Simulation summary

Within AM05, tetragonal AgAl3 (#139) is found to have a unit cell volume of 131.0 Å³ and a number of formula units Z of 2.
Within DFT-LDA, orthorhombic NbWO4 (#65) is found to have a unit cell volume of 133.7 Å³, a number of formula units Z of 2 and a volume per atom of 11.14 Å³.
V2MoIr (P4/mmm) was studied in MACE-MPA-0 (machine-learned potential), where its unit cell volume (4 atoms) equals 56.98 Å³ and its volume per atom equals 14.25 Å³.
Within DFT (PBE), orthorhombic Sr2TiSnO6 (#25) is found to have a unit cell volume of 131.2 Å³, a number of formula units Z of 1 and a volume per atom of 13.12 Å³.
Within DFT (PBEsol), monoclinic Tl4InBr3I2 (#12) is found to have a unit cell volume (20 atoms) of 745.4 Å³ and a volume per atom of 37.27 Å³.
Within DFT (PBE), HfTiN2 (C2/m) is found to have a unit cell volume of 172.2 Å³, a number of atoms in the cell of 16 and a volume per atom of 10.76 Å³.
Within r2SCAN meta-GGA, perovskite HoGaO3 is found to have a unit cell volume of 216.6 Å³ and a number of atoms in the cell of 20.
cubic perovskite CaNbO3 (Pm-3m) was studied in PET-OMAD-S (machine-learned potential), where its unit cell volume equals 63.22 Å³ and its number of atoms in the cell equals 5.
Within BEEF-vdW, VNb2C2 (R-3m) is found to have a unit cell volume (hexagonal axes) of 181.2 Å³ and a number of formula units Z of 3.
Within r2SCAN meta-GGA, orthorhombic LiZn2O2F (#36) is found to have a unit cell volume (24 atoms) of 278.2 Å³.
rhombohedral Bi2As2Se3 (#166) was studied in optB86b-vdW, where its unit cell volume (hexagonal axes) equals 556.3 Å³ and its number of formula units Z equals 3.
tetragonal LaInGa2 (#123) was studied in r2SCAN meta-GGA, where its unit cell volume equals 94.84 Å³, its number of atoms in the cell equals 4 and its volume per atom equals 23.71 Å³.
Within r2SCAN meta-GGA, TiTa4MoAs6 (P-6m2) is found to have a unit cell volume of 205.9 Å³ and a number of formula units Z of 1.
BiPdO2Br (Cmcm) was studied in r²SCAN+rVV10, where its unit cell volume (Z = 4) equals 364.2 Å³ and its volume per atom equals 18.21 Å³.
Within SevenNet-l3i5+D3(BJ) (machine-learned potential), rhombohedral BiSbTe3 (#160) is found to have a unit cell volume (hexagonal axes) of 486.9 Å³, a number of atoms in the cell of 15 and a volume per atom of 32.46 Å³.
trigonal HfSnPtS6 (#149) was studied in r²SCAN+rVV10, where its unit cell volume (Z = 1) equals 198.9 Å³.
Within HSE06 hybrid DFT, Ti2SnO6 (P42/mnm) is found to have a unit cell volume of 195.5 Å³, a number of atoms in the cell of 18 and a volume per atom of 10.86 Å³.
Within r2SCAN meta-GGA, FePd4Au5 (C2/m) is found to have a unit cell volume of 320.2 Å³ and a number of formula units Z of 2.
Ag2Au5Ga (Pbam) was studied in r2SCAN meta-GGA, where its unit cell volume (16 atoms) equals 276.6 Å³.
trigonal ordered Ga0.25In0.75N (#156) was studied in vdW-DF-cx, where its unit cell volume (8 atoms) equals 119.8 Å³ and its volume per atom equals 14.97 Å³.
Within rVV10, monoclinic SnWMoTe6 (#8) is found to have a unit cell volume of 527.1 Å³, a number of formula units Z of 2 and a volume per atom of 29.28 Å³.
orthorhombic BaCa2S3 (#71) was studied in BLYP, where its unit cell volume (12 atoms) equals 349.7 Å³ and its volume per atom equals 29.14 Å³.
Within r2SCAN meta-GGA, monoclinic Ga3AlB2P6 (#8) is found to have a unit cell volume of 412.2 Å³ and a number of atoms in the cell of 24.
monoclinic Sr3Ag2Sn7 (#10) was studied in r2SCAN meta-GGA, where its unit cell volume (Z = 1) equals 340.2 Å³.
tetragonal MoPt2Cu (#123) was studied in DFT-LDA, where its unit cell volume (4 atoms) equals 55.09 Å³.
monoclinic Sc3PO2 (#15) was studied in r2SCAN meta-GGA, where its unit cell volume (24 atoms) equals 328.0 Å³.
Within r2SCAN meta-GGA, hexagonal Zr4GaC2S (#187) is found to have a unit cell volume of 130.2 Å³ and a number of formula units Z of 1.
Within r2SCAN meta-GGA, tetragonal Ba2AuScO4 (#123) is found to have a unit cell volume of 141.9 Å³ and a number of atoms in the cell of 8.
hexagonal Mo2RuAl3 (#194) was studied in r2SCAN meta-GGA, where its unit cell volume equals 173.4 Å³ and its number of atoms in the cell equals 12.
Within DFT-LDA, tetragonal CH4N2Se (#129) (remark: doubtful: it relaxed to a cell whose proportions differ from the given one's by over 8%) is found to have a unit cell volume of 169.0 Å³ and a number of atoms in the cell of 16.
Within MACE-MPA-0 (machine-learned potential), monoclinic Pb2Zn2SSe3 (#8) is found to have a unit cell volume of 391.6 Å³ and a number of atoms in the cell of 16.
rutile NiF2 (P42/mnm) was studied in DFT-LDA, where its unit cell volume equals 62.18 Å³, its number of formula units Z equals 2 and its volume per atom equals 10.36 Å³.